DD-r2SCANH with spin-orbit coupling gives MgIn2Se2S2 [R-3m, no. 166] an excess of the least direct gap over the band gap by DD-r2SCANH of 0.00 eV.
DD-r2SCANH with spin-orbit coupling gives InSbO4 (indium antimonate) [P2/c, no. 13] an excess of the least direct gap over the band gap by DD-r2SCANH of 0.09 eV.
DD-r2SCANH with spin-orbit coupling predicts that 2H-MoTe2 [P63/mmc] has an excess of the least direct gap over the band gap by DD-r2SCANH of 0.11 eV.
DD-r2SCANH with spin-orbit coupling gives TlSe-type thallium indium diselenide an excess of the least direct gap over the band gap by DD-r2SCANH of 0.00 eV.
DD-r2SCANH gives TbHI2 [R3m, no. 160] (remark: 4f levels left out) an excess of the least direct gap over the band gap by DD-r2SCANH of 0.35 eV.
DD-r2SCANH with spin-orbit coupling predicts that Al2BiP [I-42d, no. 122] has an excess of the least direct gap over the band gap by DD-r2SCANH of 0.00 eV.
DD-r2SCANH with spin-orbit coupling predicts that K3TaSeS3 [R3c, no. 161] has an excess of the least direct gap over the band gap by DD-r2SCANH of 0.00 eV.
DD-r2SCANH with spin-orbit coupling predicts that SrPdTeO6 [P312, no. 149] has an excess of the least direct gap over the band gap by DD-r2SCANH of 0.04 eV.